Cu2ZnSiTeSe3 (Cm, #8) by HSE06+D3 -> net magnetisation per formula unit 0.00 Bohr magnetons
molybdenum manganese rhodium silicide MoMn16Rh15Si16 (Cm, #8) by DFT (r2SCAN) (remark: the magnetic order is undecided) -> net magnetisation per formula unit 59.84 Bohr magnetons
iron titanium oxide Fe9Ti7O24 (P1, #1) by r2SCAN+U -> net magnetisation per formula unit 2.0 Bohr magnetons
sodium manganese titanium oxide NaMnTiO4 (Pnma, #62) by DFT (r2SCAN) -> net magnetisation per formula unit 0.00 Bohr magnetons
potassium magnesium hafnium telluride K2MgHfTe4 (P2/m, #10) by r2SCAN+rVV10 -> net magnetisation per formula unit 0.00 Bohr magnetons
rubidium potassium nickel phosphide RbKNiP2 (Cmcm, #63) by DFT (r2SCAN) -> net magnetisation per formula unit 0.00 Bohr magnetons
CoWO3F2 (Cmcm, #63) by r2SCAN+U -> net magnetisation per formula unit 0.00 Bohr magnetons
ZrSnS4 (Imma) by r2SCAN+rVV10 -> net magnetisation per formula unit 0.00 Bohr magnetons
PtWCl6 (P-1) by r2SCAN+rVV10 -> net magnetisation per formula unit 0.00 Bohr magnetons
uranium iridium silicide UIrSi2 (Immm, #71) by DFT (PBEsol) (remark: another spin order may be lower) -> net magnetisation per formula unit 1.47 Bohr magnetons
magnesium nickel hydride MgNiH6 (P42/mmc, #131) by DFT (r2SCAN) -> net magnetisation per formula unit 0.00 Bohr magnetons
cobalt titanium chloride CoTiCl5 (C2/m, #12) by r2SCAN+U -> net magnetisation per formula unit 0.00 Bohr magnetons
C3S8 (P-1, #2) by r2SCAN+rVV10 -> net magnetisation per formula unit 0.00 Bohr magnetons
scandium indium sulfide ScInS3 (I41/amd, #141) by DFT (r2SCAN) -> net magnetisation per formula unit 0.00 Bohr magnetons
gadolinium vanadium oxide Gd2VO5 (Pna21, #33) by r2SCAN+U -> net magnetisation per formula unit 0.00 Bohr magnetons
intermetallic Zr2CuAl3 (P63/mmc, #194) by DFT (r2SCAN) -> net magnetisation per formula unit 1.41 Bohr magnetons
Ba3Ag2Si2Te8 (I-42d, #122) by r2SCAN+rVV10 -> net magnetisation per formula unit 0.00 Bohr magnetons
intermetallic Fe2Ni3 (Immm, #71) by DFT (r2SCAN) (remark: another spin order may be lower) -> net magnetisation per formula unit 7.86 Bohr magnetons
intermetallic Fe6CoPt (P4/mmm, #123) by DFT (PBEsol) -> net magnetisation per formula unit 18.07 Bohr magnetons
rutile GeO2 (P42/mnm, #136) by r2SCAN+rVV10 -> net magnetisation per formula unit 0.00 Bohr magnetons
CdFeCoSb2P6O24 (R3) by DFT (PBE) (remark: doubtful; another spin order may be lower) -> net magnetisation per formula unit 9.00 Bohr magnetons
InCrMo2O6 (R3) by r2SCANh -> net magnetisation per formula unit 3.0 Bohr magnetons
Rb2CuBr4 (P4/mmm) by r2SCAN+rVV10 -> net magnetisation per formula unit 0.00 Bohr magnetons
lithium silver arsenide Li5AgAs2 (R-3m, #166) by hybrid DFT (HSE06) -> net magnetisation per formula unit 0.00 Bohr magnetons